Simulation summary

Al3Pb (space group No. 221) was studied in GGA-PBEsol (remark: doubtful: the cell and its end members may not have kept one structure), where its mixing enthalpy (reference states: Pb and Al, both in space group Fm-3m) equals 285.1 meV atom⁻¹.